DFT results

MnCoB [Pnma], double counting: fixed, bands: r2scan, kelvin: 600 / r²SCAN+DMFT at 600 K with a fixed double counting / proportion of states on the magnetic ions at the poorer edge of the DMFT band gap, defined as 0 if the gap is absent or set by a broad band 0.00 %
monoclinic Cu<sub>4</sub>Ag<sub>3</sub>O<sub>8</sub> [C2/m], double counting: fixed, bands: r2scan, kelvin: 600 / r²SCAN+DMFT at 600 K with a fixed double counting / proportion of states on the magnetic ions at the poorer edge of the DMFT band gap, defined as 0 if the gap is absent or set by a broad band 0.00 %
CaLaCo2N2 [P-4m2], double counting: fixed, bands: pbesol, kelvin: 600 / PBEsol+DMFT at 600 K with a fixed double counting / proportion of states on the magnetic ions at the poorer edge of the DMFT band gap, defined as 0 if the gap is absent or set by a broad band 0.00 %
cubic Laves phase Fe<sub>2</sub>Zr / r²SCAN+DMFT at 600 K with a fixed double counting / proportion of states on the magnetic ions at the poorer edge of the DMFT band gap, defined as 0 if the gap is absent or set by a broad band 0.00 % / DMFT average long-lived local moment per Fe atom 0.83 μB
hexagonal Al<sub>3</sub>VC<sub>3</sub> [P6<sub>3</sub>/mmc], u: 6.6, j: 0.76, double counting: fixed, bands: r2scan, kelvin: 600 / r²SCAN+DMFT at 600 K with U = 6.6 eV, J = 0.76 eV and a fixed double counting / proportion of states on the magnetic ions at the poorer edge of the DMFT band gap, defined as 0 if the gap is absent or set by a broad band 0.00 %
cubic NbRuBa<sub>2</sub>O<sub>6</sub> [Pm-3m], double counting: fixed, bands: pbesol, kelvin: 600 / PBEsol+DMFT at 600 K with a fixed double counting / proportion of states on the magnetic ions at the poorer edge of the DMFT band gap, defined as 0 if the gap is absent or set by a broad band 0.00 %
cubic Al<sub>2</sub>PtFe [Fm-3m], double counting: fixed, bands: pbesol, kelvin: 600 / PBEsol+DMFT at 600 K with a fixed double counting / proportion of states on the magnetic ions at the poorer edge of the DMFT band gap, defined as 0 if the gap is absent or set by a broad band 0.00 %
rhombohedral Mn<sub>2</sub>Mg<sub>3</sub>O<sub>5</sub> [R-3m], double counting: following, bands: pbesol, kelvin: 600 / PBEsol+DMFT at 600 K / proportion of states on the magnetic ions at the poorer edge of the DMFT band gap, defined as 0 if the gap is absent or set by a broad band 0.00 %